Computed values

## rhombohedral NbAl$_3$ [R$\bar{3}$m]
DFT-PBEsol results
volume of the unit cell (hexagonal axes, Z = 3): 187.0 Å³
volume per atom: 15.59 Å³

## hexagonal ScCuBe$_3$Zn [P$\bar{6}$m2]
DFT-r2SCAN results
volume of the unit cell: 72.30 Å³
number of atoms in the cell: 6

## orthorhombic LaSeCl [Pmmn]
r2SCAN+rVV10+SOC results
volume of the unit cell: 175.9 Å³
number of formula units Z: 2
volume per atom: 29.31 Å³

## rhombohedral Lu$_2$NO [R$\bar{3}$m]
DFT-HSE06 results
volume of the unit cell (hexagonal axes, Z = 3): 156.9 Å³

## orthorhombic NbAl$_2$ [Pmmn]
MACE-MPA-0 (machine-learned potential) results
volume of the unit cell: 98.96 Å³
number of formula units Z: 2

## orthorhombic Ac$_2$Te$_3$S$_2$ [Cmcm]
DFT-r2SCAN results
volume of the unit cell (Z = 4): 855.4 Å³

## trigonal PbHfCSn [P3m1]
rev-vdW-DF2 results
volume of the unit cell: 275.9 Å³
number of atoms in the cell: 12

## monoclinic GeZrO$_4$ [Pc]
SevenNet-l3i5 (machine-learned potential) results
volume of the unit cell: 132.1 Å³
number of formula units Z: 2

## rhombohedral ZnOsAs$_2$ [R3m]
MACE-MPA-0 (machine-learned potential) results
volume of the unit cell (hexagonal axes): 273.9 Å³
number of formula units Z: 3
volume per atom: 22.83 Å³

## orthorhombic Cu$_5$NbO$_4$ [Immm]
DFT-r2SCAN results
volume of the unit cell: 233.6 Å³
number of atoms in the cell: 20

## orthorhombic AgAuCuVTe$_4$ [P222]
DFT-HSE06 results
volume of the unit cell (8 atoms): 244.2 Å³

## cubic CoNi$_2$Si [Fm$\bar{3}$m]
SevenNet-l3i5 (machine-learned potential) results
volume of the unit cell (16 atoms): 167.4 Å³